Calculations on KDy(SO4)2·H2O (P21/c) with r2SCAN yield a bulk modulus divided by modulus of rigidity of 1.96, a longitudinal speed of sound of 4.37 km/s, a transverse sound velocity of 2.41 km/s, a mean sound speed of 2.68 km/s, a T_Debye of 345 K and a κ_min of 0.95 W m⁻¹ K⁻¹. With r2SCAN, we obtain for Hf2AgZn2 (P4/mbm) (remark: metallic, and in good metals electrons carry most of the heat) a bulk modulus divided by modulus of rigidity of 2.04, a longitudinal speed of sound of 4.32 km/s, a transverse sound velocity of 2.35 km/s, a mean sound speed of 2.62 km/s, a T_Debye of 299 K and a κ_min of 0.74 W m⁻¹ K⁻¹. With r2SCAN, we obtain for PdScBa (P4/nmm) (remark: metallic, and in good metals electrons carry most of the heat) a bulk modulus divided by modulus of rigidity of 2.64, a longitudinal speed of sound of 2.24 km/s, a transverse sound velocity of 1.12 km/s, a mean sound speed of 1.26 km/s, a T_Debye of 117 K and a κ_min of 0.24 W m⁻¹ K⁻¹. With r2SCAN, we obtain for Al2La4O9 (P21/c) a bulk modulus divided by modulus of rigidity of 2.12, a longitudinal speed of sound of 6.05 km/s, a transverse sound velocity of 3.25 km/s, a mean sound speed of 3.63 km/s, a T_Debye of 431 K and a κ_min of 1.1 W m⁻¹ K⁻¹. With r2SCAN, we obtain for RhSbSe (P213) a bulk modulus divided by modulus of rigidity of 1.63, a longitudinal speed of sound of 5.16 km/s, a transverse sound velocity of 3.00 km/s, a mean sound speed of 3.33 km/s, a T_Debye of 364 K and a κ_min of 0.84 W m⁻¹ K⁻¹. Calculations on AuRhMg4 (C2/m) with r2SCAN (remark: metallic, and in good metals electrons carry most of the heat) yield a bulk modulus divided by modulus of rigidity of 1.86, a longitudinal speed of sound of 4.35 km/s, a transverse sound velocity of 2.44 km/s, a mean sound speed of 2.71 km/s, a T_Debye of 309 K and a κ_min of 0.75 W m⁻¹ K⁻¹. With r2SCAN, we obtain for AuPdMg (Cmcm) (remark: metallic, and in good metals electrons carry most of the heat) a bulk modulus divided by modulus of rigidity of 2.84, a longitudinal speed of sound of 3.98 km/s, a transverse sound velocity of 1.95 km/s, a mean sound speed of 2.19 km/s, a T_Debye of 256 K and a κ_min of 0.68 W m⁻¹ K⁻¹. With r2SCAN, we obtain for IrRh3Ba2Ge4 (P-4m2) (remark: metallic, and in good metals electrons carry most of the heat) a bulk modulus divided by modulus of rigidity of 1.60, a longitudinal speed of sound of 4.02 km/s, a transverse sound velocity of 2.34 km/s, a mean sound speed of 2.60 km/s, a T_Debye of 279 K and a κ_min of 0.63 W m⁻¹ K⁻¹.